{"formula": "CaLuAuTe3", "sg": "P21/m", "xc": "r2SCAN+rVV10", "magnitude of e²qQ/h at the Lu site [MHz]": 344, "max. NQR freq. (Lu) [MHz]": 66.8}
{"formula": "Ca2HfSnN4", "sg": "C2/m", "case": "(101) surface", "xc": "r2SCAN+rVV10", "surface energy [J/m^2]": 1.15}
{"formula": "ScFeP", "sg": "P-62m", "xc": "r2SCAN", "enthalpy of formation [eV atom⁻¹]": -1.02}
{"formula": "Mg5(BO3)3F", "sg": "Pnma", "case": "nitrogen at the oxygen position (N_{O}), 8d (0.05, 0.55, 0.74), at the defect's most favourable chemical potentials", "xc": "r2SCAN with HSE06 band edges", "E_form at the VBM (q = 0) [eV]": 2.78, "E_form at the VBM (q = -1) [eV]": 5.77}
{"formula": "amorphous Ge36Hf27Ta26Si11 oxide", "xc": "r2SCAN+rVV10", "remark": "a learned potential made the glass", "mass per unit volume [g/cc]": 5.992, "tensile modulus [GPa]": 81.933, "avg. CN of cations": 5.042, "average bond length [Å]": 1.912, "energy of formation from the elements [eV atom⁻¹]": -2.724}
{"formula": "PtSnI6", "sg": "R-3", "case": "(10-14) surface plane", "xc": "r2SCAN+rVV10", "surface energy [J/m^2]": 0.29}
{"formula": "cubic GaAs (110)/tetragonal Si3Ge (112) [diamond structure (110)] heterostructure", "xc": "HSE06", "remark": "not checked against measurements", "VBO (film − the substrate) [eV]": -0.14, "CBO (film − the substrate) [eV]": 0.36}
{"formula": "B5N3PAs", "sg": "Imm2", "xc": "PET-OMAD-S (machine-learned potential)", "Debye temperature derived from elastic moduli [K]": 1080}